DFT results

compound & space group & theory & result \\
\hline
La$_{2}$Cl$_{5}$ & P2$_{1}$/m & r²SCAN+rVV10 & total magnetic moment 0.00 μB/formula unit \\
B2 PdLu & - & r2SCAN & total magnetic moment 0.00 μB per formula unit \\